Computed values

formula & symmetry & case & functional & remark & result \\
\hline
Au1 Ba2 Lu1 O6 & Fm$\bar{3}$m & - & HSE06 & - & theoretical direct band gap 3.13 eV; bandgap calculated with spin–orbit coupling (SOC) 3.10 eV; theoretical direct band gap with SOC 3.10 eV \\
Ga4 N1 P1 Sb2 & Amm2 & - & PBEsol & - & min. optical phonon freq. at Γ (imag. as negative) 40.67 1/cm \\
Ca3 Ir1 O6 & R$\bar{3}$ & - & r²SCAN & - & stiffness coefficient c$_{11}$ 195 GPa; stiffness coefficient c$_{12}$ 76.9 GPa; stiffness coefficient c$_{13}$ 87.8 GPa; stiffness coefficient c$_{33}$ 150 GPa; stiffness coefficient c$_{44}$ 44.3 GPa; stiffness coefficient c$_{14}$ 1.3 GPa \\
S3 Te1 Zr2 & C2/m & mobile electrons & HSE06 + spin-orbit coupling & - & maximum power factor divided by relaxation time at 300 K with a Seebeck coefficient magnitude of at least 100 μV/K 15 ×10¹⁰ W/(m K² s) \\
Ag2 As1 S4 Tl1 & I222 & - & r²SCAN & - & maximum phonon frequency 408 1/cm; maximum longitudinal phonon frequency at the Gamma point 408 1/cm; mean phonon frequency 156 1/cm; Debye temperature Θ$_D$ based on the mean phonon frequency ⟨ω⟩ 300 K; largest gap in the vibrational density of states (VDOS) 94 1/cm; zero-point energy 29.0 meV atom⁻¹ \\
Mg2 Pb4 Se5 Te1 & P$\bar{3}$m1 & - & PBEsol & doubtful: the gap is so narrow that the bands may be inverted & electron effective mass m* 0.21 m0 \\
PtRu & R-3m & on the lattice of PtCu & r²SCAN & - & bulk resistivity × MFP, basal plane 4.085 10⁻¹⁶ Ω m²; (ρλ)_c 3.716 10⁻¹⁶ Ω m² \\
In1 Ta1 Te4 & P2/c & - & r2SCAN+D3(BJ)-ATM & - & density of electronic states g(E) within roughly 0.4 eV on either side of the Fermi level 0.382 states/eV per atom \\
SrRuGe3 & I4mm & - & r²SCAN & - & ρ × λ (worst axis) 18.8 ×10⁻¹⁶ Ω m² \\
Au3 Bi4 Sm3 & I$\bar{4}$3d & temp. 600 K & r2SCAN+rVV10 & - & 50% thermal conductivity accumulation frequency 23 1/cm; 90% thermal conductivity accumulation frequency 57 1/cm \\
Bi1 Zr1 & P4/nmm & neutral Bi self-interstitial ($\mathrm{Bi_{i}}$), Zr-rich environment, 32 atoms per supercell & r²SCAN & doubtful: it includes the strain energy of another functional's geometry & energy of formation 6.91 eV \\
B1 Pd6 Si2 & P$\bar{6}$2m & - & r²SCAN & - & main component V$_{zz}$ of the EFG tensor at Si 2.76 ×10²¹ V/m²; η$_Q$(Si) 0.00; main component V$_{zz}$ of the EFG tensor at B -0.40 ×10²¹ V/m²; η$_Q$(B) 0.00; magnitude of the B quadrupole coupling constant 0.397 MHz; frequency of the uppermost B NQR line 0.198 MHz \\
C$_4$H$_2$Cl$_2$N$_4$O$_2$ & C2/c & H vacancy ($\mathrm{V_{H}}$), Wyckoff site 8f, x = 0.1, y = 0.07, z = 0.01 & r2SCAN+rVV10 with HSE06 band edges & - & unpaired-spin count for q = +1 0.00; unpaired-spin count for q = 0 1; unpaired-spin count for q = -1 0.00 \\
La6 Mo1 O12 & R$\bar{3}$ & O self-interstitial ($\mathrm{O_{i}}$) & r2SCAN with HSE06 band edges & - & (+2/0) charge transition level above the VBM 0.98 eV; (+2/0) charge transition level below the CBM 2.74 eV; (0/−2) charge transition level above the VBM 1.81 eV; (0/−2) charge transition level below the CBM 1.91 eV \\
Hg1 P2 & Pna2$_1$ & temp. 300 K & r²SCAN & - & lattice contribution to the thermal conductivity 1.9 W/(m K); isotope-pure lattice thermal conductivity (LTC) 1.9 W/(m K); κ$_{lat}$ (grain size 100 nm) 1.1 W/(m K); lattice thermal diffusivity α$_L$ 1.2 mm²/s; isochoric heat capacity per unit volume 1.59 MJ/(m³ K); anharmonic phonon linewidth as a percentage of phonon frequency (weighted by heat capacity) 2.2 \\
Al1 Na2 O6 Os1 & Fm$\bar{3}$m & - & HSE06 & - & theoretical bandgap 0.00 eV \\
Fe1 Rh6 Ta1 & P4/mmm & - & r²SCAN & - & logarithmic volume derivative of the magnetic moment 0.58; bulk modulus (K) 263 GPa \\
Ac1 N2 & P3$_1$21 & (10$\bar{1}$2) face & r²SCAN & - & r2SCAN energy change on adsorption of H$_2$ without dissociation -0.13 eV \\
Au2 Ca1 Y3 & Pmc2$_1$ & - & r²SCAN & - & energy width ΔE of the hyperbolic window 0.00 eV; average interband ε₂ between 800 and 2500 nm 27 \\
O12 Y4 Zr3 & P$\bar{1}$ & - & the RPA on formation and cohesion (on r2SCAN's orbitals) & from hcp Zr & formation energy from exact exchange plus RPA correlation (EXX+RPA) -3.85 eV/atom \\
Br2 Ca2 Hg1 O2 & C2/m & - & MACE-MPA-0+D3(BJ) (machine-learned potential) & - & K$_0$ 49 GPa \\
La2WO6 & Pmn21 & La vacancy, site 2a at 0 0.04 0 & HSE06 & further charges may be stable & (0/−1) charge transition level above the VBM 1.67 eV; (0/−1) charge transition level below the CBM 2.67 eV; (−1/−3) charge transition level above the VBM 1.76 eV; (−1/−3) charge transition level below the CBM 2.58 eV \\
lutetium orthovanadate & Cmcm & mobile electrons & r2SCAN + spin-orbit coupling & - & Seebeck coefficient S at T = 900 K and doping concentration 1e+18 cm⁻³ -710 μV K⁻¹; Seebeck coefficient S at T = 900 K and doping concentration 1e+19 cm⁻³ -512 μV K⁻¹; Seebeck coefficient S at T = 900 K and doping concentration 1e+20 cm⁻³ -317 μV K⁻¹; Seebeck coefficient S at T = 900 K and doping concentration 1e+21 cm⁻³ -148 μV K⁻¹ \\
magnesium diselenite & Pbcn & substitutional Al impurity at the Mg site ($\mathrm{Al_{Mg}}$) & r2SCAN with HSE06 band edges & - & zero-phonon transition energy for hole capture by the q = 0 defect 2.61 eV; lattice reorganization energy λ (h⁺ capture, initial q = 0) 1.59 eV; ⟨ħω⟩ (h⁺ capture, initial q = 0) 49 meV; lower limit on the Huang–Rhys factor for hole capture by a center of charge 0 32.4; classical energy barrier for hole capture by multiphonon emission at charge 0 0.16 eV; vertical emission energy for radiative hole capture by the 0 state 1.01 eV \\